Calculated properties

Mg6AgTl in P-6m2 by r2SCAN → cell volume (8 atoms) 167.4 Å³